As3OsPt3Sb3Te2 (P2_1) was studied in r2SCAN+rVV10, where its cell volume (24 atoms) equals 499.0 Å³ and its volume per atom equals 20.79 Å³.

Within r2SCAN+rVV10, Tl2S (thallium sulfide) (Fd-3m) is found to have a volume of the conventional unit cell of 1443 Å³, a number of formula units Z of 16 and a volume per atom of 30.06 Å³.

Ge3Mg5O12Zn (P1) was studied in rigid-ion Morse (force field), where its unit cell volume equals 567.3 Å³ and its number of atoms in the cell equals 42.

Within DFT (LDA), BeSe (beryllium selenide) (P-3m1) is found to have a volume of the conventional unit cell (Z = 2) of 69.94 Å³.

Cu7Ni2Te12 (copper nickel telluride) (P-31m) was studied in r2SCAN+rVV10, where its unit cell volume (Z = 1) equals 450.7 Å³.

InAl2Sb3 (P1) was studied in DFT-PBE (remark: doubtful: it relaxed to a cell whose proportions differ from the given one's by over 8%), where its unit cell volume equals 385.1 Å³, its number of atoms in the cell equals 12 and its volume per atom equals 32.09 Å³.

Within DFT-PBE, PdGe (palladium germanide) (P2_13) is found to have a conventional cell volume (8 atoms) of 129.4 Å³.

Within PET-OMat-S (machine-learned potential), V3Ru2Ir intermetallic (C2/m) is found to have a volume of the unit cell (12 atoms) of 165.7 Å³.

Bi2PbPo4 (R-3m) was studied in r2SCAN+rVV10, where its unit cell volume (hexagonal axes) equals 781.8 Å³, its number of atoms in the cell equals 21 and its volume per atom equals 37.23 Å³.

Within SevenNet-0 (machine-learned potential), Br3Cs2F2IRu (Fmm2) (remark: doubtful: it relaxed to a cell whose proportions differ from the given one's by over 8%) is found to have a volume of the conventional unit cell of 1244 Å³ and a number of atoms in the cell of 36.

Within DFT-r2SCAN, Sr2Ga3Ge (strontium gallium germanide) (Fmmm) is found to have a unit-cell volume (Z = 8) of 1209 Å³.

Within MACE-MPA-0 (machine-learned potential), Mg2Se3TeZn2 (R3m) is found to have a cell volume V (hexagonal axes) of 651.6 Å³ and a number of formula units Z of 3.

Within DFT-r2SCAN, Sr3PbNiO6 (strontium lead nickel oxide) (R-3c) is found to have a unit-cell volume (hexagonal axes) of 970.2 Å³ and a number of formula units Z of 6.

Within MACE-MPA-0 (machine-learned potential), GaYO3 (R-3c) is found to have a unit cell volume (hexagonal axes) of 341.3 Å³, a number of formula units Z of 6 and a volume per atom of 11.38 Å³.

Within r2SCAN+rVV10, LiGaSnSe4 (I-4) is found to have a cell volume V of 362.7 Å³ and a number of formula units Z of 2.

Li2SnSe3 (lithium tin selenide) (Cc) was studied in r2SCAN+rVV10, where its volume of the conventional unit cell equals 605.8 Å³ and its number of formula units Z equals 4.

SrAu2O4 (strontium gold oxide) (I4_1/a) was studied in DFT-r2SCAN, where its unit cell volume equals 393.1 Å³ and its number of atoms in the cell equals 28.

As2In2TeZn (Cc) was studied in DFT-r2SCAN, where its unit cell volume (Z = 4) equals 685.0 Å³.

MoRe2O9 (molybdenum rhenium oxide) (P4/mmm) was studied in DFT-PBEsol, where its cell volume equals 161.2 Å³ and its number of formula units Z equals 1.

Fe2SSe (P21/m) was studied in DFT-PBE, where its unit cell volume equals 122.9 Å³ and its number of formula units Z equals 2.

Within DFT (LDA), Al4Se3SCl4 (P3m1) is found to have a unit-cell volume of 286.7 Å³, a number of formula units Z of 1 and a volume per atom of 23.89 Å³.

Within DFT (LDA), CoNiSi2 (cobalt nickel silicide) (Pmn2_1) is found to have a unit cell volume (8 atoms) of 90.96 Å³ and a volume per atom of 11.37 Å³.

S4Te2Zr3 (C2/m) was studied in DFT-HSE06, where its cell volume (18 atoms) equals 518.8 Å³.

Within DFT-r2SCAN, ScAgGe (scandium silver germanide) (P-62m) is found to have a volume of the conventional unit cell (9 atoms) of 165.4 Å³.

Within r2SCAN+rVV10, BiLa4SeTe2 (P2/m) is found to have a unit cell volume (Z = 1) of 264.1 Å³ and a volume per atom of 33.01 Å³.

Within PET-MAD-S 1.6 (machine-learned potential), MgCd3F8 (magnesium cadmium fluoride) (Immm) is found to have a cell volume V of 338.0 Å³ and a number of formula units Z of 2.

TiNb2MoC4 (titanium niobium molybdenum carbide) (P3m1) was studied in DFT-r2SCAN, where its unit-cell volume equals 85.44 Å³ and its number of formula units Z equals 1.

NaSrTlSn intermetallic (F-43m) was studied in DFT-r2SCAN, where its unit cell volume equals 484.6 Å³, its number of atoms in the cell equals 16 and its volume per atom equals 30.29 Å³.

CGeSi2 (P-6m2) was studied in DFT (LDA) (remark: doubtful: it relaxed to a cell whose proportions differ from the given one's by over 8%), where its unit cell volume equals 78.86 Å³, its number of atoms in the cell equals 4 and its volume per atom equals 19.72 Å³.

Within r2SCAN+rVV10, ordered Cd0.75Zn0.25Te (Pmn2_1) is found to have a unit cell volume (16 atoms) of 526.1 Å³.

Within DFT-PBEsol, BeZnS2 (beryllium zinc sulfide) (R3m) is found to have a volume of the unit cell (hexagonal axes, 12 atoms) of 199.9 Å³.

Mg3HfCu8H (magnesium hafnium copper hydride) (Cm) was studied in DFT-r2SCAN, where its unit cell volume equals 344.8 Å³ and its number of formula units Z equals 2.